Computed values

- CoRhSi4 (space group P4/mmm): PET-OMAD-S (machine-learned potential) ΘD (elastic) 446.6 K
- SbAs3Se6 (space group P21/m, monoclinic), (10-1) face, outermost layer Se, subsurface As, Se and As, from the bulk band edges: HSE valence band maximum below the vacuum level 5.33 eV
- BaAgAuSb2 (space group I-4m2, tetragonal): r2SCAN+rVV10 reflectance at 450 nm 49 %, reflectance at 550 nm 48 %, reflectance at 633 nm 49 %, reflectance at 650 nm 49 %
- Ag3Zn2Ga (space group Cmcm, orthorhombic): r²SCAN imaginary part of the interband dielectric function at 3 eV 6.9, imaginary part of the interband dielectric function at 5 eV 3.1
- CsIrWO6 (space group Imma, orthorhombic): r²SCAN formation energy from the elements -1.75 eV per atom
- TlNpVO6 (space group C2): r2SCAN+U zz component of the Tl electric-field-gradient tensor in its principal axis system -7.02 ×10²¹ V/m², electric field gradient asymmetry η at the thallium nucleus 0.03, zz component of the V electric-field-gradient tensor in its principal axis system 5.73 ×10²¹ V/m², electric field gradient asymmetry η at the vanadium nucleus 0.51, size of the V NMR quadrupolar coupling CQ 7.21 MHz, V NQR frequency ν_NQR (highest line) 1.50 MHz
- CaMnRh (space group P4/nmm, tetragonal): r²SCAN average volume per atom 20.5 Å^3/atom
- orthorhombic CaTiO3 (space group Pnma): r2SCAN+rVV10 formation energy from the elements -3.51 eV per atom [lab value: formation enthalpy = -1661 kJ/mol (perovskite, 298.15 K)]
- ordered Ba0.25Sr0.75O (space group Cmmm, orthorhombic), (010) face, outermost layer BaSrO2, subsurface Sr2O2, from the bulk band edges: HSE valence band maximum below the vacuum level 3.84 eV
- BaAl2S4 (space group P4/nbm, tetragonal), at 300 K: r2SCAN+rVV10 upper cut-off frequency enclosing 50% of the integrated spectral thermal conductivity κ(ω) for 100 nm grains 134 cm⁻¹, upper cut-off frequency enclosing 90% of the integrated spectral thermal conductivity κ(ω) for 100 nm grains 270 cm⁻¹
- MnRh3 (space group Pmmn, orthorhombic): r²SCAN g(EF) 1.25 per eV per atom
- ordered PbZr0.5Ti0.5O3 (space group R3m, rhombohedral), Zr vacancy, in the growth that favours it most: r2SCAN with HSE06 band edges defect formation energy at the valence band maximum (q = +2) 2.95 eV, defect formation energy at the valence band maximum (q = +1) 3.11 eV, defect formation energy at the valence band maximum (q = 0) 3.91 eV, defect formation energy at the valence band maximum (q = -1) 5.04 eV, defect formation energy at the valence band maximum (q = -2) 6.06 eV, defect formation energy at the valence band maximum (q = -4) 7.28 eV
- TaCoB3 (space group Cmcm, orthorhombic): r²SCAN zz component of the Ta electric-field-gradient tensor in its principal axis system -7.66 ×10²¹ V/m², electric field gradient asymmetry η at the tantalum nucleus 0.95, size of the Ta NMR quadrupolar coupling CQ 587 MHz, Ta NQR frequency ν_NQR (highest line) 114 MHz, zz component of the Co electric-field-gradient tensor in its principal axis system 2.99 ×10²¹ V/m², electric field gradient asymmetry η at the cobalt nucleus 0.35
- SrRhCu2 (space group Pmmn, orthorhombic): r²SCAN zz component of the Sr electric-field-gradient tensor in its principal axis system -7.00 ×10²¹ V/m², electric field gradient asymmetry η at the strontium nucleus 0.35, size of the Sr NMR quadrupolar coupling CQ 51.6 MHz, Sr NQR frequency ν_NQR (highest line) 8.51 MHz, zz component of the Rh electric-field-gradient tensor in its principal axis system 2.05 ×10²¹ V/m², electric field gradient asymmetry η at the rhodium nucleus 0.64
- B2 MgPd: derived from r2SCAN and from the RPA on formation and cohesion (on r2SCAN's orbitals) absolute difference between the RPA and DFT formation energies 0.023 eV per atom
- La2Rh2Si (space group C2/c, monoclinic): r²SCAN bulk modulus 88 GPa